Calculated properties

At the r2SCAN+U level, rhombohedral CoAlO3 (R-3) shows a m* of holes parallel to the (001) plane of 4.2 m0 and a hole effective mass along [001] of 6.8 m0.

According to r2SCAN+rVV10, monoclinic SrCa2Br6 (C2/m) has a hole mass along an axis tilted 20° from [10−1] of 0.64 m0, a b-axis hole mass mh,b of 2.1 m0 and a hole mass along an axis tilted 21° from [101] of 2.4 m0.

According to r2SCAN meta-GGA, hexagonal Ba3Te2O9 (P63/mmc) has a m* of holes parallel to the (001) plane of 3.0 m0 and a hole effective mass along [001] of 2.9 m0.

At the r2SCAN meta-GGA level, Rb3HoEr2O6 (C2/m) shows an a-axis hole mass mh,a of 1.9 m0, a b-axis hole mass mh,b of 1.9 m0 and an effective hole mass along the ab-plane normal of 3.5 m0.

According to r2SCAN meta-GGA, triclinic strontium pyrovanadate has an effective mass of holes at 20° to the b-axis of 20 m0 and a mh* (21° from a) of 33 m0.

According to r2SCAN meta-GGA, orthorhombic NaMgIrO4 (Imma) has a b-axis hole mass mh,b of 0.59 m0 and an a-axis hole mass mh,a of 7.8 m0.

At the r2SCAN+rVV10 level, triclinic Li2PbPuBr8 (P-1) shows a mh at 5° to [001] of 0.96 m0, a hole mass along an axis tilted 10° from [1−10] of 2.8 m0 and a hole mass along an axis tilted 12° from [110] of 6.0 m0.

According to r2SCAN+rVV10, C5H9NO2PbS (P21) has a b-axis hole mass mh,b of 0.59 m0, an a-axis hole mass mh,a of 11 m0 and an effective hole mass along the ab-plane normal of 38 m0.

According to r2SCAN+rVV10, orthorhombic Sr3InP3 (Cmce) has a hole effective mass along [001] of 0.43 m0, an a-axis hole mass mh,a of 1.2 m0 and a b-axis hole mass mh,b of 1.9 m0.

According to r2SCAN+U, monoclinic Y2NiF8 (C2/m) has a hole effective mass along [001] of 13 m0.

At the r2SCAN meta-GGA level, tetragonal iron thioaluminate (I-42m) shows a m* of holes parallel to the (001) plane of 19 m0 and a hole effective mass along [001] of 9.3 m0.

At the r2SCAN meta-GGA level, triclinic CsPuBS4 (P-1) shows an effective mass of holes at 2° to the b-axis of 0.57 m0 and a mh* (9° from a) of 1.8 m0.

According to r2SCAN meta-GGA, orthorhombic Ac2ClF5 (Immm) has a b-axis hole mass mh,b of 6.3 m0, a hole effective mass along [001] of 9.0 m0 and an a-axis hole mass mh,a of 28 m0.

At the r2SCAN meta-GGA level, orthorhombic zinc oxide (Pbca) shows a hole effective mass along [001] of 0.68 m0, a b-axis hole mass mh,b of 1.9 m0 and an a-axis hole mass mh,a of 2.9 m0. In experiments on ZnO (wurtzite, P63mc), the hole mass is 0.59 m_e (along c, 300 K) and the hole mass is 0.59 m_e (in the basal plane, A valence band).

According to r2SCAN meta-GGA, Pu2SeF4 (R-3m) has a m* of holes parallel to the (001) plane of 1.5 m0 and a hole effective mass along [001] of 16 m0.

According to r2SCAN meta-GGA, SrLa2RhO6 (P21/c) has a b-axis hole mass mh,b of 2.2 m0, a mh at 3° to [001] of 2.4 m0 and a valence-band hole effective mass at an angle of 3° to the reciprocal axis a* of 4.4 m0.

According to r2SCAN+rVV10, monoclinic Cs2Pb3Br8 (C2/m) has a hole effective mass at 30 degrees from the direction perpendicular to the ab plane of 5.3 m0, a b-axis hole mass mh,b of 6.9 m0 and a hole mass along an axis tilted 10° from [10−1] of 14 m0.

According to r2SCAN+U+rVV10, monoclinic Tl3In3CrBr8 (C2/m) has a mh at 7° to [001] of 0.41 m0, a b-axis hole mass mh,b of 0.43 m0 and a valence-band hole effective mass at an angle of 7° to the reciprocal axis a* of 0.89 m0.

At the r2SCAN+rVV10 level, rhombohedral Ba8AsP3Cl4 (R-3m) shows a m* of holes parallel to the (001) plane of 3.1 m0 and a hole effective mass along [001] of 11 m0.

At the r2SCAN+rVV10 level, Rb2SmYSe4 (P2/m) shows a b-axis hole mass mh,b of 0.53 m0, an a-axis hole mass mh,a of 0.53 m0 and an effective hole mass along the ab-plane normal of 3.3 m0.

At the r2SCAN+rVV10 level, C7H7ClO2S (P21/c) shows a mh* (4° from a) of 8.4 m0, a b-axis hole mass mh,b of 14 m0 and a hole effective mass at 4 degrees from the direction perpendicular to the ab plane of 21 m0.

At the r2SCAN meta-GGA level, NaNbSe2 (P63/mmc) shows a m* of holes parallel to the (001) plane of 0.87 m0 and a hole effective mass along [001] of 0.57 m0.

At the r2SCAN+rVV10 level, orthorhombic BaP4Te2 (Pnma) shows a hole effective mass along [001] of 0.46 m0, an a-axis hole mass mh,a of 0.55 m0 and a b-axis hole mass mh,b of 4.3 m0.

At the r2SCAN meta-GGA level, tetragonal BaPb3Br4F4 (P4mm) shows a m* of holes parallel to the (001) plane of 2.0 m0 and a hole effective mass along [001] of 4.8 m0.

According to r2SCAN meta-GGA, CuMgGe2O6 (C2/c) has a b-axis hole mass mh,b of 3.3 m0, a hole mass along an axis tilted 10° from [10−1] of 12 m0 and a hole mass along an axis tilted 25° from [101] of 28 m0.

At the r2SCAN+rVV10 level, rhombohedral CsPrS2 (R-3m) shows a m* of holes parallel to the (001) plane of 0.78 m0 and a hole effective mass along [001] of 3.7 m0.

According to r2SCAN+U, orthorhombic BaEr2CoO5 (Immm) has an a-axis hole mass mh,a of 2.0 m0, a hole effective mass along [001] of 8.9 m0 and a b-axis hole mass mh,b of 18 m0.

At the r2SCAN meta-GGA level, monoclinic BaCaSiO4 (P21/m) shows a b-axis hole mass mh,b of 2.5 m0, an effective mass of holes in the [101] direction of 4.2 m0 and a hole mass along an axis tilted 15° from [10−1] of 29 m0.

According to r2SCAN meta-GGA, monoclinic Sc4N2S3 (C2/m) has a hole effective mass at 9 degrees from the direction perpendicular to the ab plane of 0.32 m0, a b-axis hole mass mh,b of 1.2 m0 and a mh* (9° from a) of 4.4 m0.

According to r2SCAN+rVV10, rhombohedral YScSe3 (R3) has a m* of holes parallel to the (001) plane of 1.0 m0 and a hole effective mass along [001] of 0.38 m0.

According to r2SCAN+rVV10, C8H6CrO3 (P21/c) has a b-axis hole mass mh,b of 16 m0 and a valence-band hole effective mass at an angle of 13° to the reciprocal axis a* of 28 m0.

At the r2SCAN+rVV10 level, orthorhombic C3H4N2S (Pbca) shows a b-axis hole mass mh,b of 3.2 m0, a hole effective mass along [001] of 7.5 m0 and an a-axis hole mass mh,a of 9.4 m0.